[r2SCAN+rVV10] tetragonal LaAuSb₂ in P4/nmm: conventional cell volume (8 atoms) = 208.5 Å³
[GGA-PBEsol] SrSnO2 in Pmmn: volume of the conventional unit cell = 163.5 Å³, number of atoms in the cell = 8
[PET-OMat-S (machine-learned potential)] rhombohedral Nb₅W₂ in R3̄m: conventional cell volume (hexagonal axes) = 369.5 Å³, number of atoms in the cell = 21
[r²SCAN] AgMn3Sn2S8 in R3m: unit-cell volume (hexagonal axes) = 886.6 Å³, number of atoms in the cell = 42, volume per atom = 21.11 Å³